Formula & Space group & Case & Functional & Remark & DOS near E_F (about ±0.2 eV) [states/eV per atom] \\
\hline
BaIn4Bi2 & #136 & (100) face, thickness t = 9.1 Å & HSE06 & doubtful & 0.276 \\